compound; space group; functional; result
Wadsley–Roth Nb12O33W; -; r2SCAN; "field gradient Vzz (W) 18.8 ×10²¹ V/m²; field gradient's asymmetry (W) 0.14"
NiTi2Zr; Cmcm, #63; r2SCAN; "field gradient Vzz (Zr) -5.72 ×10²¹ V/m²; field gradient's asymmetry (Zr) 0.39; quadrupole coupling size (Zr) 24.3 MHz; highest NQR line (Zr) 7.10 MHz; field gradient Vzz (Ti) 3.49 ×10²¹ V/m²; field gradient's asymmetry (Ti) 0.57"
MnSc2Si2Ti; P-4m2, #115; r2SCAN; "field gradient Vzz (Sc) -1.03 ×10²¹ V/m²; field gradient's asymmetry (Sc) 0.05; quadrupole coupling size (Sc) 5.49 MHz; highest NQR line (Sc) 1.18 MHz; field gradient Vzz (Ti) 0.22 ×10²¹ V/m²; field gradient's asymmetry (Ti) 0.00"
Cl12Mn5Pb; C2/m, #12; r2SCAN+U+rVV10; "field gradient Vzz (Pb) 8.59 ×10²¹ V/m²; field gradient's asymmetry (Pb) 0.01"
LaSe6Sn3; P21/m, #11; r2SCAN+rVV10; "field gradient Vzz (La) 3.42 ×10²¹ V/m²; field gradient's asymmetry (La) 0.26; quadrupole coupling size (La) 17.0 MHz; highest NQR line (La) 3.62 MHz"
La2Pd2Pt6Sb; Amm2, #38; r2SCAN; "field gradient Vzz (La) -7.19 ×10²¹ V/m²; field gradient's asymmetry (La) 0.74; quadrupole coupling size (La) 35.8 MHz; highest NQR line (La) 7.23 MHz; field gradient Vzz (Pd) 6.15 ×10²¹ V/m²; field gradient's asymmetry (Pd) 0.73"
La2FePtSi4; Amm2; r2SCAN; "field gradient Vzz (Fe) 2.32 ×10²¹ V/m²; field gradient's asymmetry (Fe) 0.81"
O12Rb2Te3Y; R-3m, #166; r2SCAN; "field gradient Vzz (Te) -24.6 ×10²¹ V/m²; field gradient's asymmetry (Te) 0.22"
NbRu2Au; P4/mmm; r2SCAN; "field gradient Vzz (Nb) -1.29 ×10²¹ V/m²; field gradient's asymmetry (Nb) 0.00; quadrupole coupling size (Nb) 9.96 MHz; highest NQR line (Nb) 1.66 MHz; field gradient Vzz (Ru) 3.62 ×10²¹ V/m²"
PbFCl-type terbium oxide chloride; -; r2SCAN; "field gradient Vzz (O) 0.26 ×10²¹ V/m²; field gradient's asymmetry (O) 0.00; quadrupole coupling size (O) 0.163 MHz; highest NQR line (O) 0.049 MHz"
MnS8Ta4; P63/mmc, #194; r2SCAN; "field gradient Vzz (Mn) -2.59 ×10²¹ V/m²; field gradient's asymmetry (Mn) 0.03; quadrupole coupling size (Mn) 20.7 MHz; highest NQR line (Mn) 6.21 MHz"
MnO9Sb2Sr3; P-3m1, #164; r2SCAN+U; "field gradient Vzz (Mn) -1.05 ×10²¹ V/m²; field gradient's asymmetry (Mn) 0.01; quadrupole coupling size (Mn) 8.34 MHz; highest NQR line (Mn) 2.50 MHz; field gradient Vzz (Sb) 5.45 ×10²¹ V/m²; field gradient's asymmetry (Sb) 0.05"
AlCrO6Rh; P42nm, #102; r2SCAN; "field gradient Vzz (Al) -0.63 ×10²¹ V/m²; field gradient's asymmetry (Al) 0.57; quadrupole coupling size (Al) 2.24 MHz; highest NQR line (Al) 0.637 MHz; field gradient Vzz (Cr) 6.06 ×10²¹ V/m²; field gradient's asymmetry (Cr) 0.86"
Cl6HOsTl; Cm, #8; r2SCAN+rVV10; "field gradient Vzz (Tl) -0.68 ×10²¹ V/m²; field gradient Vzz (H) 0.73 ×10²¹ V/m²; field gradient's asymmetry (H) 0.22; quadrupole coupling size (H) 0.050 MHz; highest NQR line (H) 0.041 MHz"
BaBiO6SbSr; R3, #146; r2SCAN; "field gradient Vzz (Ba) 6.80 ×10²¹ V/m²; field gradient's asymmetry (Ba) 0.00; quadrupole coupling size (Ba) 38.8 MHz; highest NQR line (Ba) 19.4 MHz; field gradient Vzz (Sr) 4.57 ×10²¹ V/m²; field gradient's asymmetry (Sr) 0.00"
Ba3Ga9Zn2; Immm, #71; r2SCAN; "field gradient Vzz (Zn) 2.26 ×10²¹ V/m²; field gradient's asymmetry (Zn) 0.89; quadrupole coupling size (Zn) 6.67 MHz; highest NQR line (Zn) 1.80 MHz"